Simulation summary

β-silicon nitride, interstitial Al (Al$_{i}$) diffusion, 3+ charge state
functional: DFT-r2SCAN
migration barrier (along [0 0 1]): 0.24 eV

fcc iridium, migration of the Cr$_{Ir}$–V$_{Ir}$ pair
functional: DFT-r2SCAN
migration barrier (in all three dimensions): 2.49 eV
top of the highest hop in which the guest moves: 1.58 eV
activation energy of diffusion: 4.25 eV
vacancy formation energy: 1.58 eV
solute-vacancy binding energy (positive if they attract): -0.18 eV

zinc blende gallium(III) arsenide, interstitial Fe (Fe$_{i}$) diffusion, 1+ charge state, unpaired electrons: 3
functional: RPA+ on r2SCAN's orbitals
remark: The search reached its limit of time before it had tried every likely hop, so a lower path is likelier than usual
migration barrier (in all three dimensions): 0.42 eV

fluorite-type calcium fluoride, interstitial H (H$_{i}$) diffusion, 1+ charge state
functional: RPA+ on r2SCAN's orbitals
remark: this method missed its lab check
migration barrier (in all three dimensions): 0.44 eV

Pb$_3$SnTe$_4$ (Pm$\bar{3}$m), Te vacancy diffusion, ion charge: -2, path: the easiest
functional: r2SCAN+rVV10 on a learned potential's paths
migration barrier: 1.08 eV

Al2O3, N migration by the interstitial mechanism, corundum, charge +3
functional: RPA+ on r2SCAN's orbitals
remark: r2SCAN's barrier changed by +0.36 eV from the smaller supercell to the larger, so it may not be converged in the cell's size; this method missed its lab check
migration barrier (in all three dimensions): 3.37 eV

4H-silicon carbide, interstitial Ag (Ag$_{i}$) diffusion, 1+ charge state
functional: DFT-HSE06
remark: this method missed its lab check
migration barrier (within the (0 0 1) plane): 0.46 eV

rhombohedral yttrium oxyfluoride, Y vacancy diffusion, 3- charge state
functional: RPA+ on HSE06's orbitals
remark: not checked against measurements
migration barrier (one hop, over the shortest distance, 3.58 Å): 3.39 eV

TiO2, C migration by the interstitial mechanism, rutile, charge +4
functional: RPA+ on HSE06's orbitals
remark: this method missed its lab check
migration barrier (along [0 0 1]): 0.89 eV

rock salt zirconium mononitride, migration of the As$_{N}$–V$_{N}$ pair
functional: DFT-r2SCAN
migration barrier (in all three dimensions): 3.61 eV
top of the highest hop in which the guest moves: 3.61 eV

GaSb (F-43m), S migration by the interstitial mechanism, zinc-blende, charge 0
functional: DFT-r2SCAN
remark: The final single points moved r2SCAN's barrier by -0.23 eV, so it depends on the k-points, or on which electronic state a run finds
migration barrier (in all three dimensions): 0.81 eV

β-gallia, interstitial N (N$_{i}$) diffusion, 3+ charge state
functional: DFT-r2SCAN
remark: this method missed its lab check
migration barrier (along [0 1 0]): 0.66 eV

zinc blende ZnSe, interstitial C (C$_{i}$) diffusion, 2+ charge state
functional: DFT-r2SCAN
migration barrier (in all three dimensions): 0.63 eV

zircon-type hafnium orthosilicate, interstitial F (F$_{i}$) diffusion, 1+ charge state
functional: CCSD(T) embedded in RPA+
remark: this method missed its lab check
migration barrier (along [1 0 0]): 2.00 eV

CoSi2 (Fm-3m), F migration by the interstitial mechanism, fluorite-type
functional: DFT-r2SCAN
remark: The final single points moved r2SCAN's barrier by -0.30 eV, so it depends on the k-points, or on which electronic state a run finds
migration barrier (in all three dimensions): 1.54 eV

rutile germanium oxide, migration of the La$_{Ge}$–V$_{Ge}$ pair, 5- charge state
functional: RPA+ on HSE06's orbitals
remark: this method missed its lab check
migration barrier (along [0 0 1]): 2.70 eV